According to r2SCAN with HSE06 band edges, a fluorine self-interstitial in monoclinic Lu(SeO3)F in No. 11 has a transition level above valence band (0/-1) of 1.30 eV and a transition level below conduction band (0/-1) of 4.12 eV.
According to DD-RSH-CAM, a calcium vacancy in monoclinic Ba3Ca2Si2N6 in No. 15 (remark: further charges may be stable) has a transition level above valence band (-1/-2) of 1.30 eV and a transition level below conduction band (-1/-2) of 1.81 eV.
At the r2SCAN with HSE06 band edges level, a titanium vacancy in trigonal Ti2SnO6 in No. 162 (remark: further charges may be stable) shows a transition level above valence band (+2/+1) of 0.05 eV, a transition level below conduction band (+2/+1) of 3.43 eV, a transition level above valence band (+1/0) of 1.36 eV, a transition level below conduction band (+1/0) of 2.11 eV, a transition level above valence band (0/-2) of 1.40 eV and a transition level below conduction band (0/-2) of 2.07 eV.
At the DFT-HSE06 level, an oxygen self-interstitial in brannerite-type ZnV2O6 shows a transition level above valence band (+1/0) of 1.39 eV, a transition level below conduction band (+1/0) of 2.43 eV, a transition level above valence band (0/-2) of 2.90 eV and a transition level below conduction band (0/-2) of 0.92 eV.
According to r2SCAN with HSE06 band edges, an oxygen self-interstitial in monoclinic MgTeO4 in No. 13 (remark: further charges may be stable) has a transition level above valence band (+1/0) of 1.23 eV and a transition level below conduction band (+1/0) of 2.38 eV.
According to r2SCAN with HSE06 band edges, chlorine at the selenium position in monoclinic Ba2B4Se13 in No. 14 (site 4e at 0.46 0.23 0.94) has a transition level above valence band (+1/0) of 0.74 eV, a transition level below conduction band (+1/0) of 1.51 eV, a transition level above valence band (0/-1) of 0.88 eV and a transition level below conduction band (0/-1) of 1.37 eV.
At the r2SCAN with HSE06 band edges level, nitrogen at the sulfur position in cubic IrPS in No. 198 shows a transition level above valence band (0/-1) of 0.66 eV and a transition level below conduction band (0/-1) of 2.05 eV.
At the r2SCAN with HSE06 band edges level, an oxygen self-interstitial in tetragonal ordered Hf0.5Ti0.5O2 in No. 88 shows a transition level above valence band (0/-2) of 2.32 eV and a transition level below conduction band (0/-2) of 2.64 eV.
According to PBE0, carbon at the oxygen position paired with hydrogen at an interstitial site in monoclinic HfO2 (remark: C_O–H_i(+5) may not be converged) has a transition level above valence band (+5/+3) of 2.43 eV.
According to DFT-HSE06, lanthanum at the germanium position in amorphous O-Ge (33.3 at.% Ge, balance O) (mean over sites) (remark: this method failed its lab check; a learned potential made the glass) has a transition level above valence band (0/-1) of 2.33 eV and a transition level below conduction band (0/-1) of 2.90 eV.
According to DFT-HSE06, lithium at the zinc position paired with silicon at the gallium position in monoclinic InGaZnO4 in No. 10 (an ordered alloy) has a transition level above valence band (+1/0) of 0.39 eV and a transition level below conduction band (+1/0) of 2.59 eV.
According to DFT-HSE06, hafnium at the indium position paired with molybdenum at the indium position in cubic In2O3 (remark: Hf_In–Mo_In(+4) may not be converged) has a transition level above valence band (+4/+3) of 1.32 eV and a transition level below conduction band (+4/+3) of 1.28 eV.
At the DFT-HSE06 level, aluminum at the zirconium position in tetragonal ordered Zr0.75Ti0.25O2 in No. 121 (site 4d at 0 0.5 0.25) shows a transition level above valence band (+2/+1) of 1.02 eV, a transition level below conduction band (+2/+1) of 4.11 eV, a transition level above valence band (+1/-1) of 1.10 eV and a transition level below conduction band (+1/-1) of 4.03 eV.
According to DFT-HSE06, platinum at the silicon position in amorphous Si-N-O (40 at.% N and 20 at.% O, balance Si) (mean over sites) (remark: this method failed its lab check in oxides; a learned potential made the glass; the carrier often lies away from the defect) has a transition level above valence band (+1/0) of 0.59 eV and a transition level below conduction band (+1/0) of 4.09 eV.
According to DFT-HSE06, nitrogen at the oxygen position in scheelite CaWO4 has a transition level above valence band (+3/+2) of 0.87 eV, a transition level below conduction band (+3/+2) of 4.82 eV, a transition level above valence band (+2/+1) of 1.57 eV, a transition level below conduction band (+2/+1) of 4.12 eV, a transition level above valence band (+1/0) of 2.03 eV and a transition level below conduction band (+1/0) of 3.66 eV.
According to r2SCAN with HSE06 band edges, a calcium self-interstitial in orthorhombic CaHfS3 in No. 62 (remark: further charges may be stable) has a transition level above valence band (+2/+1) of 2.32 eV, a transition level below conduction band (+2/+1) of 0.02 eV, a transition level above valence band (+1/0) of 2.33 eV and a transition level below conduction band (+1/0) of 0.01 eV.
At the DFT-r2SCAN level, nitrogen at the oxygen position in amorphous O-Ta (28.6 at.% Ta, balance O) (mean over sites) (remark: the same calculation in HSE06 failed its lab check; a learned potential made the glass) shows a transition level above valence band (+1/0) of 1.51 eV, a transition level above valence band (0/-1) of 1.23 eV and a transition level above valence band (+1/-1) of 1.37 eV.
At the DFT-HSE06 level, hydrogen at an interstitial site in monoclinic LaVO4 shows a transition level above valence band (+1/0) of 3.48 eV and a transition level below conduction band (+1/0) of 1.67 eV.
According to DFT-HSE06, a magnesium self-interstitial in dolomite (CaMg(CO3)2) (remark: further charges may be stable) has a transition level above valence band (+2/+1) of 3.76 eV, a transition level below conduction band (+2/+1) of 3.45 eV, a transition level above valence band (+1/0) of 4.72 eV and a transition level below conduction band (+1/0) of 2.49 eV.
At the DFT-HSE06 level, P on C's site in C in Fd-3m shows a transition level above valence band (+1/0) of 4.69 eV and a transition level below conduction band (+1/0) of 0.62 eV. In the lab, C (diamond, Fd-3m) shows a defect level below the conduction band of 0.57 eV (for P, donor, low doping) and a defect level below the conduction band of 0.58 eV (for P, donor).
At the DFT-HSE06 level, a magnesium self-interstitial in triclinic Ca2Mg(PO4)2·2H2O in No. 2 (remark: further charges may be stable) shows a transition level above valence band (+2/0) of 4.16 eV and a transition level below conduction band (+2/0) of 3.31 eV.
According to DFT-HSE06, a nitrogen-on-zinc antisite in trigonal MgZn2N2 in No. 164 (remark: further charges may be stable) has a transition level above valence band (+3/0) of 0.51 eV, a transition level below conduction band (+3/0) of 0.94 eV, a transition level above valence band (0/-1) of 0.81 eV, a transition level below conduction band (0/-1) of 0.64 eV, a transition level above valence band (-1/-2) of 1.38 eV and a transition level below conduction band (-1/-2) of 0.07 eV.
At the DFT-HSE06 level, silicon at the nitrogen position in beta-TaON shows a transition level above valence band (+3/+2) of 2.47 eV and a transition level below conduction band (+3/+2) of 0.69 eV.
At the r2SCAN with HSE06 band edges level, interstitial O in P4ON6 in Pnnm shows a transition level above valence band (0/-2) of 2.10 eV and a transition level below conduction band (0/-2) of 3.92 eV.
At the r2SCAN+rVV10 with HSE06 band edges level, carbon at the antimony position in α-Mg3Sb2 shows a transition level above valence band (0/-1) of 0.01 eV and a transition level below conduction band (0/-1) of 0.62 eV.
According to PBE0, scandium at the magnesium position paired with titanium at the magnesium position in periclase (MgO) has a transition level above valence band (+3/+2) of 2.97 eV, a transition level above valence band (+2/+1) of 4.71 eV and a transition level above valence band (+1/0) of 6.06 eV.
According to PBE0, nitrogen at the oxygen position paired with a silicon-on-hafnium antisite in hafnon (HfSiO4) has a transition level above valence band (+3/+1) of 2.37 eV, a transition level above valence band (+1/0) of 2.83 eV, a transition level above valence band (0/-1) of 2.90 eV, a transition level above valence band (-1/-2) of 5.90 eV and a transition level above valence band (-2/-3) of 6.60 eV.
According to r2SCAN with HSE06 band edges, Cr on Ga's site in Ga2S3 in Imm2 has a transition level above valence band (+1/0) of 0.34 eV, a transition level below conduction band (+1/0) of 2.25 eV, a transition level above valence band (0/-1) of 1.36 eV, a transition level below conduction band (0/-1) of 1.22 eV, a transition level above valence band (-1/-2) of 2.52 eV and a transition level below conduction band (-1/-2) of 0.06 eV.
At the DFT-HSE06 level, an oxygen vacancy in monoclinic BaBi2O4 in No. 12 (site 4i at 0.34 0 0.58) shows a transition level above valence band (+2/0) of 2.42 eV and a transition level below conduction band (+2/0) of 1.30 eV.
At the DD-RSH-CAM level, an oxygen vacancy in monoclinic MgGa4O7 in No. 15 (site 4e at 0 0.45 0.25) (remark: further charges may be stable) shows a transition level above valence band (+2/0) of 4.50 eV and a transition level below conduction band (+2/0) of 1.99 eV.
According to DFT-HSE06, niobium at the titanium position in tetragonal SrTiN2 in No. 129 (remark: further charges may be stable) has a transition level above valence band (+1/0) of 1.96 eV and a transition level below conduction band (+1/0) of 0.00 eV.
According to r2SCAN with HSE06 band edges, H on O's site in ZrO2 in Pca21 (site 4a at 0.13 0.43 0.36) (remark: further charges may be stable) has a transition level above valence band (+1/0) of 4.74 eV, a transition level below conduction band (+1/0) of 0.76 eV, a transition level above valence band (0/-1) of 4.82 eV and a transition level below conduction band (0/-1) of 0.68 eV.